Computed values

[DFT (r2SCAN)] KV4O10 [Cmcm]: θ_CW = 118 K
[DFT (r2SCAN)] Rb2Mn3Se4 [Ibam, no. 72]: θ_CW = -1400 K
[DFT (r2SCAN)] NaCu6InO8 [Pm-3, no. 200]: θ_CW = -254 K
[r²SCAN+U+rVV10] RbCdTiCl6 [Cc]: θ_CW = -0.74 K